Calculated properties

ZrSnSi2O7 in C2 by r2SCAN meta-GGA => shear modulus G 59.6 GPa, Young's modulus 154 GPa, Poisson's ratio ν 0.29, mass density 4.47 g/cm3, bulk modulus of elasticity 116 GPa, universal elastic anisotropy index 1.5
rhombohedral MnRu3Si4 in R3, no. 146 by DFT (PBEsol) => shear modulus G 113 GPa, Young's modulus 290 GPa
tetragonal LaMg8Ir4 in I4/mmm, no. 139 by r2SCAN meta-GGA => shear modulus G 35.9 GPa, Young's modulus 95.9 GPa, Poisson's ratio ν 0.33, mass density 7.61 g/cm3, bulk modulus of elasticity 96.1 GPa, universal elastic anisotropy index 1.2
tetragonal CoMnFeO4 in P4122, no. 91 by r2SCAN+U => shear modulus G 66.7 GPa, Young's modulus 177 GPa, Poisson's ratio ν 0.33, mass density 5.13 g/cm3, bulk modulus of elasticity 173 GPa, universal elastic anisotropy index 0.76